First-principles data

Cu₃Ni (P6̄m2) by DFT (PBEsol) → unit cell dimension a 2.490 angstrom, lattice parameter c 8.222 angstrom, crystallographic density D_x 9.379 g/cm3, average nearest-neighbor distance ⟨d_NN⟩ 2.489 angstrom
Hf₂Se₃S₃ (Pm) by r2SCAN+D4 → net spin moment 0.00 μB per atom
thallium bismuth ditelluride (R3̄m) by PET-OMAD-S (machine-learned potential) → bulk modulus B 32 GPa
B₁₂GeC₂ (Cm) by MACE-MPA-0 (machine-learned potential) → bulk modulus B 202 GPa
NbVCS (R3m) by DFT (PBEsol) → θ_D from elastic constants 590.4 K
Lu3Y2AgAu4 (R-3m) by r2SCAN meta-GGA → shear modulus G 35 GPa, Young's modulus 94 GPa
NbBiSe₂Br₅ (F222) by r2SCAN+D4 → crystallographic density D_x 3.85 g/cm3, formation energy ΔE_cp relative to the most competing phases 61 meV/atom
YbGa2 (Fd-3m) by r2SCAN meta-GGA → net spin moment 0.00 μB per atom
Fe₃Ru₃La₂Si₄ (P2/m) by DFT (PBEsol) → volume 15.3 Å3/atom
Cu₃BaK₂As₃ (P6̄2m) by r2SCAN+rVV10 → crystallographic density D_x 4.82 g/cm3, formation energy ΔE_cp relative to the most competing phases 44 meV/atom, crystal binding energy relative to isolated atoms 3.37 eV atom⁻¹, D(E_F) 0.30 per eV per atom
CuYO₂ (R3̄m), same cell size and shape as LaCuO₂ by PBE+U → calculated E_g (direct) 2.877 eV
La2O2Se (P-3m1) by HSE06@PBE → calculated E_g (direct) 3.971 eV
Ga₂InTlSr (I4̄m2) by r2SCAN meta-GGA → crystallographic density D_x 7.12 g/cm3, formation energy ΔE_cp relative to the most competing phases 66 meV/atom, crystal binding energy relative to isolated atoms 2.75 eV atom⁻¹, D(E_F) 0.16 per eV per atom
LiAs₅O₁₂ (Cm) by r2SCANh → crystallographic density D_x 4.87 g/cm3
InGaAsSb (P3m1) by PBE+D3 → volume 29.6 Å3/atom
Hf6RuSn2 (P-62m) by r2SCAN meta-GGA → volume 21.0 Å3/atom